formula	symmetry	method	relative contribution of polar optical phonons to hole scattering in the pure crystal at 300 K [%]	ratio of the maximum p-type power factor along the best axis to the worst-axis power factor at the same carrier concentration (AMSET, 300 K)	p-type PF_max (AMSET, best axis, 300 K) [μW/(cm K²)]	p-type conductivity at p = 10¹⁹ cm⁻³ and 300 K (AMSET) [S/cm]	hole drift mobility μ computed using AMSET at a carrier density of 10¹⁹ cm⁻³ and 300 K [cm² V⁻¹ s⁻¹]
Ga₂TeSe₂	I4₁md, #109	AMSET without the carriers' screening of phonons (r2SCAN's bands fitted to HSE06's, with spin-orbit coupling)	98	2.0	3.3	45	28